Simulation summary

Calculations on orthorhombic strontium orthosilicate with r2SCAN meta-GGA yield a magnetic moment of 0.00 μB per formula unit. With r2SCAN meta-GGA, we obtain for MnLi2H4 (Cmmm, No. 65) a net magnetic moment of 0.00 μB per formula unit. With r2SCAN meta-GGA, we obtain for Y11Ni4Al9 (Cmmm) a magnetic moment of 0.00 μB/formula unit. Calculations on NiMn7 (Pmmm, No. 47) with r2SCAN meta-GGA (remark: doubtful; another spin order may be lower) yield a net magnetic moment of 2.72 μB per formula unit. Calculations on Cu3SeS2 (I-4m2) with r2SCAN meta-GGA yield a net magnetic moment per formula unit of 0.00 μB. With r2SCAN meta-GGA, we obtain for Fe2NbAl (P4/mmm) a total spin moment of 0.00 μB per formula unit. Calculations on Mn3AgN (P-4m2) with vdW-DF-cx yield a total magnetic moment of 0.00 μB/formula unit. Calculations on BaLaO4B (P-6m2, No. 187) with r2SCAN meta-GGA yield a net magnetic moment per formula unit of 0.00 μB. With r2SCAN meta-GGA, we obtain for AuGa3O6 (Pmc21) a magnetic moment of 0.00 μB per formula unit. Calculations on BaVS3 (Cmc21) with r2SCAN meta-GGA (remark: other calculations of this phase find no net moment) yield a total spin moment of 0.80 μB per formula unit. With r²SCAN+rVV10, we obtain for ArSe2 (C2/c) a net magnetic moment of 0.00 μB per formula unit. Calculations on monoclinic europium phosphate with PBE+D3 yield a total spin moment of 6.0 μB/formula unit.